Simulation summary

Ba2HoCu3O6 (P4/mmm)
functional: r²SCAN
remark: 4f levels left out; 4f moments left out
hydrostatic pressure coefficient of the energy gap: 53.1 meV/GPa
theoretical dE_g/d ln V: -5.11 eV
theoretical hydrostatic deformation potential of the lowest direct gap (dE/d ln V): -6.47 eV
d ln M/d ln V: -0.03
bulk modulus of elasticity: 96.2 GPa

Ba2AlTaO6 (R-3m)
functional: r²SCAN
hydrostatic pressure coefficient of the energy gap: 6.7 meV/GPa
theoretical dE_g/d ln V: -0.94 eV
theoretical hydrostatic deformation potential of the lowest direct gap (dE/d ln V): -0.94 eV
bulk modulus of elasticity: 141 GPa

Cu3PSe4 (Pmn21)
functional: r²SCAN
hydrostatic pressure coefficient of the energy gap: 46.6 meV/GPa
theoretical dE_g/d ln V: -3.33 eV
theoretical hydrostatic deformation potential of the lowest direct gap (dE/d ln V): -3.33 eV
bulk modulus of elasticity: 71.5 GPa

MgBeS2 (Cm)
functional: r²SCAN
hydrostatic pressure coefficient of the energy gap: -29.0 meV/GPa
theoretical dE_g/d ln V: 2.17 eV
theoretical hydrostatic deformation potential of the lowest direct gap (dE/d ln V): 1.49 eV
bulk modulus of elasticity: 74.8 GPa

C15H17AgN2O2S (P-1)
functional: r²SCAN+rVV10
hydrostatic pressure coefficient of the energy gap: -36.1 meV/GPa
theoretical dE_g/d ln V: 0.42 eV
theoretical hydrostatic deformation potential of the lowest direct gap (dE/d ln V): 0.41 eV
bulk modulus of elasticity: 11.7 GPa

C3H12BN (No. 14)
functional: r²SCAN+rVV10
hydrostatic pressure coefficient of the energy gap: 187 meV/GPa
theoretical dE_g/d ln V: -1.73 eV
theoretical hydrostatic deformation potential of the lowest direct gap (dE/d ln V): -1.77 eV
bulk modulus of elasticity: 9.2 GPa

BaTiF6 (No. 225)
functional: r²SCAN
hydrostatic pressure coefficient of the energy gap: 50.2 meV/GPa
theoretical dE_g/d ln V: -2.23 eV
theoretical hydrostatic deformation potential of the lowest direct gap (dE/d ln V): -2.22 eV
bulk modulus of elasticity: 44.4 GPa

Cs2SeF6 (No. 164)
functional: r²SCAN
hydrostatic pressure coefficient of the energy gap: -14.0 meV/GPa
theoretical dE_g/d ln V: 0.33 eV
theoretical hydrostatic deformation potential of the lowest direct gap (dE/d ln V): 0.25 eV
bulk modulus of elasticity: 23.6 GPa

K2TaCl6 (No. 225)
functional: r²SCAN+rVV10
hydrostatic pressure coefficient of the energy gap: -64.2 meV/GPa
theoretical dE_g/d ln V: 1.29 eV
theoretical hydrostatic deformation potential of the lowest direct gap (dE/d ln V): 0.40 eV
d ln M/d ln V: 0.04
bulk modulus of elasticity: 20.2 GPa

CaZnGe2O6 (C2/c)
functional: r²SCAN
hydrostatic pressure coefficient of the energy gap: 24.7 meV/GPa
theoretical dE_g/d ln V: -1.91 eV
theoretical hydrostatic deformation potential of the lowest direct gap (dE/d ln V): -1.18 eV
bulk modulus of elasticity: 77.4 GPa

Cs2V4O9 (No. 84)
functional: r²SCAN+U
hydrostatic pressure coefficient of the energy gap: -1.0 meV/GPa
theoretical dE_g/d ln V: 0.04 eV
theoretical hydrostatic deformation potential of the lowest direct gap (dE/d ln V): 0.04 eV
d ln M/d ln V: 0.11
bulk modulus of elasticity: 41.5 GPa

Y2MgMnO6 (No. 12)
functional: r²SCAN+U
hydrostatic pressure coefficient of the energy gap: 37.6 meV/GPa
theoretical dE_g/d ln V: -6.17 eV
theoretical hydrostatic deformation potential of the lowest direct gap (dE/d ln V): -5.60 eV
d ln M/d ln V: 0.38
bulk modulus of elasticity: 164 GPa

Sr2SnTe2S2 (No. 11)
functional: r²SCAN+rVV10
hydrostatic pressure coefficient of the energy gap: -97.1 meV/GPa
theoretical dE_g/d ln V: 3.33 eV
theoretical hydrostatic deformation potential of the lowest direct gap (dE/d ln V): 2.18 eV
bulk modulus of elasticity: 34.2 GPa

La3AlCrS7 (No. 4)
functional: r²SCAN
hydrostatic pressure coefficient of the energy gap: -22.7 meV/GPa
theoretical dE_g/d ln V: 1.38 eV
theoretical hydrostatic deformation potential of the lowest direct gap (dE/d ln V): 1.39 eV
d ln M/d ln V: 0.26
bulk modulus of elasticity: 61.1 GPa

Bi2ZnPtO6 (P21/c)
functional: r²SCAN
hydrostatic pressure coefficient of the energy gap: 14.0 meV/GPa
theoretical dE_g/d ln V: -1.54 eV
theoretical hydrostatic deformation potential of the lowest direct gap (dE/d ln V): -1.08 eV
bulk modulus of elasticity: 111 GPa

ordered W0.75Mo0.25S2 (No. 187)
functional: r²SCAN+rVV10
hydrostatic pressure coefficient of the energy gap: -32.0 meV/GPa
theoretical dE_g/d ln V: 1.32 eV
theoretical hydrostatic deformation potential of the lowest direct gap (dE/d ln V): -0.82 eV
bulk modulus of elasticity: 41.1 GPa

Ba(PF6)F (No. 2)
functional: r²SCAN
hydrostatic pressure coefficient of the energy gap: 13.5 meV/GPa
theoretical dE_g/d ln V: -0.40 eV
theoretical hydrostatic deformation potential of the lowest direct gap (dE/d ln V): -0.40 eV
bulk modulus of elasticity: 29.8 GPa

Rb2HfBr4Cl2 (No. 12)
functional: r²SCAN+rVV10
hydrostatic pressure coefficient of the energy gap: -78.9 meV/GPa
theoretical dE_g/d ln V: 1.32 eV
theoretical hydrostatic deformation potential of the lowest direct gap (dE/d ln V): 1.34 eV
bulk modulus of elasticity: 16.7 GPa

Ba6PdSe5 (No. 12)
functional: r²SCAN+rVV10
hydrostatic pressure coefficient of the energy gap: -48.8 meV/GPa
theoretical dE_g/d ln V: 1.90 eV
theoretical hydrostatic deformation potential of the lowest direct gap (dE/d ln V): 1.75 eV
bulk modulus of elasticity: 38.9 GPa

ScGaCr2O6 (No. 146)
functional: r²SCAN+U
hydrostatic pressure coefficient of the energy gap: 11.7 meV/GPa
theoretical dE_g/d ln V: -2.57 eV
theoretical hydrostatic deformation potential of the lowest direct gap (dE/d ln V): -2.57 eV
d ln M/d ln V: 0.18
bulk modulus of elasticity: 220 GPa

TiP2S8 (P-4n2)
functional: r²SCAN+rVV10
hydrostatic pressure coefficient of the energy gap: -126 meV/GPa
theoretical dE_g/d ln V: 1.95 eV
theoretical hydrostatic deformation potential of the lowest direct gap (dE/d ln V): 1.95 eV
bulk modulus of elasticity: 15.4 GPa

Sr2YSbO6 (No. 225)
functional: r²SCAN
hydrostatic pressure coefficient of the energy gap: 66.8 meV/GPa
theoretical dE_g/d ln V: -9.88 eV
theoretical hydrostatic deformation potential of the lowest direct gap (dE/d ln V): -9.88 eV
bulk modulus of elasticity: 148 GPa

Zn3(BO3)2 (C2/c)
functional: r²SCAN
hydrostatic pressure coefficient of the energy gap: 37.0 meV/GPa
theoretical dE_g/d ln V: -2.86 eV
bulk modulus of elasticity: 77.1 GPa

Zn2GaO2N (No. 36)
functional: r²SCAN
hydrostatic pressure coefficient of the energy gap: 19.3 meV/GPa
theoretical dE_g/d ln V: -3.08 eV
theoretical hydrostatic deformation potential of the lowest direct gap (dE/d ln V): -3.08 eV
bulk modulus of elasticity: 160 GPa